formula, method, result
"GaAs with 10^18.45 beryllium dopant atoms per cubic centimetre, synthesized at 830 °C with the anion share set to 0.33", HSE (33% exact exchange) defect energies in mass action, log10 of the hole concentration in cm⁻³ 18.45; dopant supersaturation -0.527 eV
"GaSe with 10^19 cadmium dopant atoms per cubic centimetre, synthesized at 530 °C with the anion share set to 1", VASP (PBEsol with hybrid band edges), log10 of the hole concentration in cm⁻³ 15.76; acceptor level above the valence band maximum 0.177 eV; compensating charge density (log10 of the value in cm⁻³) 18.64; dopant supersaturation 0.640 eV